DFT results

MACE-MPA-0 (machine-learned potential) predicts that Sr2AuAsO6 [C2/m, No. 12] has a volume of the conventional unit cell (Z = 2) of 276.9 Å³ and a volume per atom of 13.84 Å³. r2SCAN+rVV10 predicts that C17H13BrN4O2 [P-1] has a volume of the conventional unit cell of 723.0 Å³ and a number of formula units Z of 2. DFT (PBE) gives CsAu5Sn4 [P-3m1] a volume of the conventional unit cell (Z = 1) of 285.5 Å³. DFT-LDA gives Al2PAs [Pmn21, No. 31] a volume of the conventional unit cell of 169.6 Å³ and a number of formula units Z of 2.